First-principles data

r²SCAN with the coupling to phonons predicts that Ba₅YO₆ (No. 12) has a Sommerfeld coefficient γ (r2SCAN, SOC-corrected where applicable) of 6.42 mJ/(mol K²).
r²SCAN+rVV10 gives Cu₂MnSiTe₄ (No. 121) (temperature: 300 K) a lattice component of thermal conductivity (κ_l) of 6.3 W/(m·K), a phonon thermal conductivity of the isotopically pure crystal of 6.4 W/(m·K), a κ_L at 100 nm grain size of 3.0 W/(m·K), a phonon thermal diffusivity of 4.3 mm²/s, a C_V of 1.46 MJ/(m³ K) and a heat-capacity-weighted mean anharmonic linewidth relative to frequency (%) of 1.3.
r²SCAN+rVV10 gives the P3₁21 Se(101̄0)/Pca2₁ HfO₂(110) interface a work of interfacial separation of 0.535 J m⁻², a shortest interatomic distance across the interface of 2.34 Å and an interface dipole of 0.377 eV.
RPA@r²SCAN gives B20 RuGe (P213) an enthalpy of formation of -0.28 eV atom⁻¹.
r2SCAN meta-GGA predicts that YCuAu₄Zn₂ (No. 166) has an interband ε_2 at 0.5 eV of 39, an interband ε_2 at 0.75 eV of 47, an interband ε_2 at 1 eV of 51, an interband ε_2 at 1.25 eV of 34, an interband ε_2 at 1.5 eV of 29 and an interband ε_2 at 2 eV of 12.
r2SCAN meta-GGA gives a Zr₂Ga/InGaP₂(001) Schottky contact an interface energy per unit area of -0.71 J m⁻².
HSE06 hybrid DFT gives Y₂W₂O₉ (No. 60) a theoretical minimum direct band gap of 3.88 eV, a bandgap calculated with spin–orbit coupling (SOC) of 3.71 eV and a theoretical smallest direct gap including spin–orbit coupling (SOC) of 3.85 eV.
r2SCAN meta-GGA gives Sr₂Ga₃Ge (No. 25) a spectral position of the reflectivity minimum of 430 nm and a reflectance at the dip minimum of 40 %.
r2SCAN meta-GGA predicts that RbPdU₂S₄ (No. 63) has a bandgap calculated with spin–orbit coupling (SOC) of 0.00 eV.
r²SCAN+rVV10 predicts that NaMg₄Bi₃ (No. 166) has a principal component of the electric field gradient at the sodium site of -0.042 ×10²¹ V/m², an asymmetry parameter η of the Na EFG tensor of 0.00, a magnitude of e²qQ/h at the Na site of 0.106 MHz and a Na NQR frequency ν_NQR (highest line) of 0.053 MHz.
r2SCAN meta-GGA predicts that MgSn2 (I41/amd) has a Fermi-level DOS including spin-orbit effects of 0.45 per eV per atom.
r²SCAN+rVV10 predicts that F-43m LiAlGe(110) on I-42d CuInSe2(110) has a work of interfacial separation of 1.52 J m⁻², a shortest interatomic distance across the interface of 2.38 Å and an interface dipole of -0.592 eV.